First-principles data

Q: What does r²SCAN, harmonic, at constant volume give for Be₂NbN₃ in Cc?
A: The r2SCAN harmonic phonon heat capacity at 298 K is 91.8 J/(mol K).

Task: estimate the r²SCAN, harmonic, at constant volume result for K₂TaSbO₆ in Imma (element: Sb).
Answer: r2SCAN harmonic phonon heat capacity at 298 K 195 J/(mol K)